Computed values

When the cubic SiGe(110)/orthorhombic InGaN<sub>2</sub>(100) [wurtzite (11-20)] interface is calculated with r2SCAN+rVV10, the work of separation is 2.17 J m-2, the shortest interatomic distance across the interface is 1.72 angstrom and the interface dipole is 0.931 eV.
We ran r2SCAN+rVV10 on the hexagonal TaB<sub>2</sub>(0001)/hcp Os(0001) interface and found that its work of separation is 6.28 J m-2, its shortest interatomic distance across the interface is 2.56 angstrom and its work function difference (TaB<sub>2</sub> minus Os) is -0.56 eV.